Calculated properties

Crystal, Space group, Functional, Result
Li5Bi, P-3m1, r²SCAN, unit cell volume (Z = 1) 112.7 Å³
mercury(II) selenide, Pmn2_1, PET-OMat-S (machine-learned potential), unit cell volume 344.8 Å³; number of formula units Z 6
CuY3S3TeSe, P-6, GGA-PBEsol, unit-cell volume (Z = 1) 310.0 Å³; volume per atom 34.44 Å³
Ba3Ta2Se9, P2_1/c, rVV10, volume of the conventional unit cell 1646 Å³; number of atoms in the cell 56; volume per atom 29.39 Å³
GaAl2P3, P3m1, PET-OMat-S (machine-learned potential), unit-cell volume 125.3 Å³; number of formula units Z 1; volume per atom 20.88 Å³
Ni3Pd5Cu4, P4/mmm, r²SCAN, cell volume (12 atoms) 153.0 Å³
MgHf2S4, Fd-3m, r²SCAN, unit cell volume 1179 Å³; number of formula units Z 8
MgCoSb2, P-3m1, r2SCAN+rVV10, volume of the conventional unit cell (Z = 1) 81.28 Å³
In, R-3m, GGA-PBEsol, "unit cell volume (hexagonal axes, 3 atoms) 76.99 Å³"
TiMo3B4, Pmm2, HSE, cell volume V 81.01 Å³; number of atoms in the cell 8
In7P6As, R3m, GGA-PBEsol, "cell volume V (hexagonal axes, Z = 3) 1083 Å³"
ordered In0.5Ga0.5S, R3m, MACE-MPA-0+D3(BJ) (machine-learned potential), unit cell volume (hexagonal axes) 291.3 Å³; number of atoms in the cell 12
tetragonal zirconium trialuminide, -, optB88-vdW, unit cell volume (16 atoms) 279.8 Å³; volume per atom 17.49 Å³
ordered Ba0.5Sr0.5Hf0.5Ti0.5O3, Pmmm, WC, unit cell volume 131.5 Å³; number of atoms in the cell 10; volume per atom 13.15 Å³
Rh2RuAl4, R3m, PET-OMat-S (machine-learned potential), cell volume V (hexagonal axes) 309.4 Å³; number of atoms in the cell 21
TiNb2Ir9, P4/mmm, r²SCAN, cell volume 175.7 Å³; number of formula units Z 1
K4CdP2, R-3m, DFT-LDA, volume of the unit cell (hexagonal axes) 691.3 Å³; number of formula units Z 3
MoPd2NiGe2, P-4m2, GGA-PBEsol, conventional cell volume (Z = 1) 87.46 Å³; volume per atom 14.58 Å³
ordered Ge0.5Si0.5O2, Pmma, rigid-ion Morse (force field), volume of the unit cell 226.3 Å³; number of atoms in the cell 12
TlCl2, I4_1/a, r2SCAN+rVV10, cell volume (Z = 8) 732.7 Å³
Nb3WC4, Pm-3m, PET-MAD-S 1.6 (machine-learned potential), cell volume V (Z = 1) 88.70 Å³; volume per atom 11.09 Å³
HfNbB3, Cmcm, r²SCAN, cell volume V 209.8 Å³; number of atoms in the cell 20
Y3RuNi2, P4/mmm, SevenNet-0 (machine-learned potential), unit cell volume (Z = 1) 118.0 Å³; volume per atom 19.67 Å³
La5ZnPb3, P6_3/mcm, GGA-PBEsol, volume of the conventional unit cell 552.4 Å³; number of atoms in the cell 18; volume per atom 30.69 Å³